First-principles data

NiPtSi2 (space group No. 31), (001) facet, spin polarisation off | DFT-r2SCAN | surface energy σ 1.57 J/m²
KSbSe2 (space group P-1), (010) surface | r2SCAN+rVV10 | surface energy σ 0.21 J/m²
Y2MgGe2 (space group No. 127), (210) facet | DFT-PBEsol | surface energy σ 1.43 J/m²
Zn4Te3Se (space group No. 215), (331) facet | DFT-r2SCAN | surface energy σ 0.44 J/m²
FeIr2Rh (space group No. 139), (100) facet, 3.8 Å thin film | DFT-PBEsol | surface energy σ 3.06 J/m²
Y3AlS6 (space group No. 36), (021) facet | r2SCAN+rVV10 | surface energy σ 0.80 J/m²
MgPd11P2 (space group No. 123), (112) facet | DFT-r2SCAN | surface energy σ 1.52 J/m²
scheelite-type LuVO4 (space group I41/a), (114) surface | DFT-r2SCAN | surface energy σ 1.02 J/m²
Ti3InAl2 (space group P4/mmm), (110) surface, 8.1 Å film | r2SCAN+SOC | surface energy σ 1.65 J/m²
TlCu3S2 (space group C2/m), (100) surface, 13.3 Å film | DFT-HSE06 (remark: doubtful: it includes the strain energy of another functional's geometry) | surface energy σ 0.44 J/m²
TiRuAs (space group No. 189), (10-11) facet | r2SCAN+rVV10 | surface energy σ 1.72 J/m²
FeMo17N36 (space group No. 8), (11-2) facet | DFT-r2SCAN | surface energy σ 2.18 J/m²